Compound	Symmetry	System	measured	Method	Remark	ΔH_f [eV per atom]
BaCmAgPo3	Cmcm	-	-	r2SCAN+rVV10	-	-1.2
Pd2PtP (palladium platinum phosphide)	Pnma	-	-	r²SCAN	-	-0.4
Cs2RbCmF6	Fm-3m	-	-	r²SCAN	-	-3.4
Rb2NaTa3Se9 (rubidium sodium tantalum selenide)	P-3m1	-	-	r²SCAN	-	-0.9
Cu7Sn intermetallic	Fm-3m	-	-	r²SCAN	-	0.1
La4Pd12As (lanthanum palladium arsenide)	Im-3m	-	-	r²SCAN	-	-0.9
Zn3Al9S16 (zinc aluminum sulfide)	R3m	-	-	r²SCAN	-	-1.2
ZnTiN2 (zinc titanium nitride)	P2_1/c	no spin	-	r²SCAN	-	-1.0
BeAl2SiAs4	I-42m	-	-	PBEsol	-	-0.3
LuCuO2 (lutetium copper oxide)	R-3m	-	-	r²SCAN	-	-2.3
Li2MnF6 (lithium manganese fluoride)	P-3m1	-	-	r2SCAN+U	-	-2.9
MnFe6Al3 intermetallic	P2_1/m	-	-	r²SCAN	-	-0.1
CsBrCl2	R-3m	-	-	HSE06	-	-1.1
cubic BaCeO3	-	-	BaCeO3 (perovskite, Pnma): formation enthalpy -1688.6 kJ/mol (powder, 298 K, solution calorimetry)	r²SCAN	-	-3.4
CaCu4O3 (calcium copper oxide)	Ima2	-	-	r²SCAN	-	-1.2
Co3Ni intermetallic	P6_3/mmc	-	-	r²SCAN	-	0.0
Ti3TeO8	P2/c	-	-	HSE06	-	-2.6
Hf2NbFe8Al	R3m	-	-	r²SCAN	-	-0.2
BaThV2O8 (barium thorium vanadium oxide)	P-3m1	-	-	r²SCAN	-	-3.1
BaMg5Pt2 intermetallic	Immm	-	-	r²SCAN	-	-0.6
RbMnBr2F	P4/mmm	-	-	r2SCAN+U+rVV10	-	-2.1
Ta5Mo4Au intermetallic	P4/mmm	-	-	r²SCAN	-	-0.1
InPOS3	P1	-	-	HSE06	-	-0.8
Ag6ZnSn intermetallic	Amm2	-	-	r²SCAN	-	0.0
B4AlPSb4	R3m	-	-	r²SCAN	-	0.3
Zr2NiRu	Fm-3m	-	-	r²SCAN	-	-0.5
Lu3SnC	Pm-3m	-	-	HSE06	doubtful: it includes the strain energy of another functional's geometry	-0.7
La10Ga3As3 (lanthanum gallium arsenide)	P-62m	-	-	r²SCAN	-	-0.9
Sr2Ga intermetallic	C2/m	-	-	optB86b-vdW	-	-0.3
YAu2ZnGa intermetallic	I-4m2	-	-	r²SCAN	-	-0.6
Ca2AuZn2	Immm	-	-	MS-B86bl	doubtful: it includes the strain energy of another functional's geometry	-0.4
ThSiS	I4/mmm	-	-	r²SCAN	-	-1.5